Simulation summary

Sc$_2$InPuO$_8$ (space group Cmmm, No. 65) by DFT-r2SCAN → total magnetic moment per atom 0.00 μ_B/atom